compound; space group; theory; result
cubic NbPt; Pm-3m, No. 221; GAM; "volume of the unit cell 34.36 Å³; number of atoms in the cell 2; volume per atom 17.18 Å³"
LaIrIn; C2/m; r2SCAN meta-GGA; volume of the unit cell (Z = 4) 291.6 Å³
Pd4Au; I4/m; r2SCAN meta-GGA; "volume of the unit cell 154.5 Å³; number of atoms in the cell 10; volume per atom 15.45 Å³"
trigonal Co2PtS3; P-3m1, No. 164; r2SCAN+rVV10; "volume of the unit cell 732.5 Å³; number of formula units Z 8"